Computed values

Task: estimate the PET-OMat-S (machine-learned potential) result for antiperovskite AlMn3N.
Answer: cell volume (5 atoms) 53.74 Å³

Task: estimate the DFT (r2SCAN) result for CuNbSi (space group Pnma).
Answer: volume of the unit cell (12 atoms) 167.2 Å³ and volume per atom 13.93 Å³

Task: estimate the r2SCAN+rVV10 result for RbPSeS2 (space group Immm).
Answer: unit-cell volume 552.0 Å³, number of atoms in the cell 20 and volume per atom 27.60 Å³

Q: What does optB88-vdW give for Pt3TeS3Se2 (space group P3m1)?
A: The unit-cell volume is 190.1 Å³ and the number of formula units Z is 1.

Q: What does DFT (r2SCAN) give for AlMgSr2N3 (space group P-1)?
A: The unit cell volume is 211.5 Å³ and the number of formula units Z is 2.

Q: What does DFT-PBEsol give for spinel Ti2LiO4 (space group Fd-3m)?
A: The unit cell volume (56 atoms) is 583.3 Å³.

Task: estimate the MACE-MPA-0 (machine-learned potential) result for Lu2La2N3F3 (space group Pm).
Answer: unit cell volume (10 atoms) 161.1 Å³

Task: estimate the DFT (r2SCAN) result for ZnAuZr (space group I4mm).
Answer: unit cell volume (6 atoms) 106.8 Å³